Formula; Space group; Theory; Result
Ca3YLu2Rh6; Cmmm, no. 65; HSE12; "conventional cell volume 467.1 Å³; number of atoms in the cell 24"
K2MgF4; I4/mmm; r²SCAN; "conventional cell volume 207.2 Å³; number of formula units Z 2"